DFT results

Pr2Co14Al3 in R-3m was studied in r²SCAN (remark: 4f moments left out), where its magnetic moment equals 21.71 μB/formula unit. AgHg4 in Im-3m was studied in r²SCAN, where its net moment per formula unit equals 0.00 μB. Within r²SCAN, Al10Si2O19 in Pm is found to have a magnetic moment per formula unit of 0.00 μB. Within r²SCAN+rVV10, Na2Pb6Te7 in Fm-3m is found to have a total magnetic moment per formula unit of 0.00 Bohr magnetons. Within SOGGA, rhombohedral neodymium oxide fluoride (remark: other calculations of this phase find no net moment) is found to have a total magnetic moment of 3.0 μB/formula unit. Within r²SCAN+rVV10, Th(PO4)I in Pca21 is found to have a total magnetic moment per formula unit of 0.00 Bohr magnetons. CsMgF3 in Pm-3m was studied in r²SCAN, where its total magnetic moment per formula unit equals 0.00 μB. c-boron monoarsenide was studied in HSE06+D3, where its magnetic moment per formula unit equals 0.00 μB. Ca3MgSi2 in P21/m was studied in LAK, where its total magnetic moment equals 0.00 μB per formula unit. Mn3NiF8 in P-42m was studied in GGA-PBEsol (remark: another spin order may be lower), where its total magnetic moment per formula unit equals 3.0 μB. CaIn2TiO6 in Pc was studied in r²SCAN, where its magnetic moment per formula unit equals 0.00 μB. AgAuV2O4 in Ama2 was studied in PBE+U, where its magnetic moment per formula unit equals 0.00 μB. NaHgAs in F-43m was studied in r²SCAN+rVV10, where its net moment equals 0.00 μB/formula unit. Within r²SCAN, Sc2MnFeAu8 in I4/mmm (remark: another spin order may be lower) is found to have a magnetic moment per formula unit of 7.72 μB. Within HSE, Zn5In2Te8 in C2 is found to have a magnetic moment per formula unit of 0.00 μB. Within r²SCAN+U, LaCo2AlO5 in P3c1 is found to have a magnetic moment per formula unit of 0.00 μB. Within GGA-PBE, Y3Rh in Pnma is found to have a net magnetisation of 0.00 μB per formula unit. VMnFe in P3m1 was studied in r²SCAN, where its magnetic moment per formula unit equals 2.71 μB. V2Mo2SeTe7 in P3m1 was studied in rev-vdW-DF2 (remark: another spin order may be lower), where its magnetic moment equals 1.72 μB/formula unit. Mo3Ge4Si2 in Pmmn was studied in r²SCAN, where its total magnetic moment equals 0.00 μB/formula unit. MgIn2SiN4 in I-42m was studied in r²SCAN, where its net magnetisation equals 0.00 μB per formula unit. Nb2TeI3 in C2/m was studied in r²SCAN+rVV10, where its total spin moment equals 0.00 μB/formula unit. ThTeO4 in P2/c was studied in r²SCANh, where its net moment per formula unit equals 0.00 μB. InSnTe in P4/nmm was studied in r²SCAN+rVV10, where its magnetic moment per formula unit equals 0.00 μB. Within LDA, TaVSe5 in I4mm is found to have a net moment of 0.00 μB/formula unit. CaMn2N3 in P2/c was studied in r²SCAN, where its total spin moment equals 0.00 μB/formula unit. Within r²SCAN, NiMn2Te4 in Fd-3m is found to have a total magnetic moment of 6.26 μB per formula unit. Within r²SCAN, Fe7Ga in I4/mmm is found to have a total spin moment per formula unit of 17.80 μB. Within HSE, Rh3Ni3Cu in Cm (remark: another spin order may be lower) is found to have a magnetic moment per formula unit of 4.39 μB. Within GGA-PBEsol, A15 Mo3Os in Pm-3n is found to have a total spin moment of 0.00 μB/formula unit. MgZr2Ru4In in P4/mmm was studied in r²SCAN, where its total spin moment equals 0.00 μB/formula unit. Within vdW-DF-C09, magnesium manganese(III) oxide (MgMn2O4) in Cmc21 is found to have a total magnetic moment per formula unit of 0.00 μB.